Q: What does SevenNet-l3i5 (machine-learned potential) give for Ti$_3$Cu$_2$In$_3$ (P-62m) (-0.8% (0001) biaxial strain)?
A: The E$_{strained}$ − E$_{unstrained}$ is 0.816 meV/atom and the mean in-plane stress σ$_∥$ (positive = tensile) is -0.924 GPa.

Task: estimate the r2SCAN+rVV10 result for CdIn$_3$AsSe$_4$ (R3m).
Answer: theoretical band-gap energy 1.29 eV

Task: estimate the r²SCAN result for Nb$_4$N$_5$ (I4/m).
Answer: vibrational free energy at 50 K 69 meV/atom, vibrational free energy at 100 K 68 meV/atom, vibrational free energy at 200 K 60 meV/atom, vibrational free energy at 298 K 45 meV/atom, vibrational free energy at 600 K -37 meV/atom and vibrational free energy at 1000 K -201 meV/atom

Q: What does PET-OMat-S (machine-learned potential) give for MoCo (P4/mmm) ((001) biaxial strain, ε$_∥$ = +2%, ε$_⊥$ = 0)?
A: The lowest Γ-point phonon frequency excluding acoustic modes (imaginary reported as negative) is 161.9 cm⁻¹.